Q: What does r²SCAN with HSE06 band edges give for a germanium-site vacancy (V(Ge)) in CaGe4O9 (C2) (4c site (0.22, 0.29, 0.32)) (remark: further charges may be stable)?
A: The number of unpaired electrons in the +4 charge state is 0.00, the number of unpaired electrons in the +3 charge state is 1, the number of unpaired electrons in the +2 charge state is 0.00, the number of unpaired electrons in the 0 charge state is 0.00, the number of unpaired electrons in the -1 charge state is 1 and the number of unpaired electrons in the -2 charge state is 0.00.

Q: What does r²SCAN with HSE06 band edges give for Ag on In's site in AgInS2 (Pna21)?
A: The number of unpaired electrons in the 0 charge state is 0.00, the number of unpaired electrons in the -1 charge state is 1 and the number of unpaired electrons in the -2 charge state is 0.00.

Q: What does r²SCAN with HSE06 band edges give for a niobium-for-titanium substitution (Nb(Ti)) in TiAs2O7 (C2/c)?
A: The number of unpaired electrons in the +1 charge state is 0.00, the number of unpaired electrons in the 0 charge state is 1 and the number of unpaired electrons in the -1 charge state is 0.00.

Q: What does r²SCAN with HSE06 band edges give for F on O's site in Rb2Cd(SeO3)2 (R-3m)?
A: The number of unpaired electrons in the +1 charge state is 0.00, the number of unpaired electrons in the 0 charge state is 1 and the number of unpaired electrons in the -1 charge state is 0.00.

Task: estimate the r²SCAN+rVV10 with HSE06 band edges result for an aluminum-site vacancy (V(Al)) in GaAlSb2 (R3m).
Answer: number of unpaired electrons in the -1 charge state 0.00, number of unpaired electrons in the -2 charge state 1 and number of unpaired electrons in the -3 charge state 0.00

Task: estimate the r²SCAN with HSE06 band edges result for a vanadium-for-copper substitution in Cu2GeSe3 (Cc) (Wyckoff position 4a (0.01, 0.25, 0.5)).
Answer: number of unpaired electrons in the +1 charge state 3

Task: estimate the r²SCAN with HSE06 band edges result for Co on Ga's site in chalcopyrite AgGaSe2 (I-42d).
Answer: number of unpaired electrons in the 0 charge state 4 and number of unpaired electrons in the -1 charge state 3

Q: What does r²SCAN with HSE06 band edges give for a hydrogen interstitial (H(i)) in Zn4V2O9 (P21)?
A: The number of unpaired electrons in the +1 charge state is 0.00 and the number of unpaired electrons in the 0 charge state is 1.

Q: What does r²SCAN+rVV10 with HSE06 band edges give for a phosphorus-site vacancy (V(P)) in Sr5P8 (C2/m) (Wyckoff 4i, at 0.45 0 0.34 in direct coordinates)?
A: The number of unpaired electrons in the +1 charge state is 0.00, the number of unpaired electrons in the 0 charge state is 1 and the number of unpaired electrons in the -1 charge state is 0.00.

Q: What does r²SCAN with HSE06 band edges give for Ti on Ta's site in Ba2YTaO6 (Fm-3m) (remark: The perfect crystal gains by a distortion that a defect or a carrier set off in another calculation, so it is probably unstable at 0 K, and these numbers are for the undistorted form)?
A: The number of unpaired electrons in the +1 charge state is 0.00, the number of unpaired electrons in the 0 charge state is 1, the number of unpaired electrons in the -1 charge state is 0.00 and the number of unpaired electrons in the -2 charge state is 1.

Task: estimate the r²SCAN with HSE06 band edges result for Ga on N's site in zinc-blende GaN (F-43m) (remark: further charges may be stable).
Answer: number of unpaired electrons in the +4 charge state 0.00, number of unpaired electrons in the +1 charge state 1 and number of unpaired electrons in the -1 charge state 1

Task: estimate the r²SCAN with HSE06 band edges result for an oxygen-for-nitrogen substitution (O(N)) in Mg3WN4 (Pmn21) (Wyckoff position 2a (0, 0.14, 0.6)).
Answer: number of unpaired electrons in the +1 charge state 0.00, number of unpaired electrons in the 0 charge state 1 and number of unpaired electrons in the -1 charge state 0.00